Cu<sub>2</sub>MgGaS<sub>4</sub> in I-42m was studied in HSE, where its magnitude of the largest Cu magnetic moment within atomic spheres equals 0.24 Bohr magnetons.